| compound | method | minimum atom–atom distance between film and substrate [angstrom] | interface dipole [eV] |
|---|---|---|---|
| orthorhombic Ag3Sn (001)/tetragonal MgSb2O6 (100) junction | r2SCAN+rVV10 | 2.11 | -1.86 |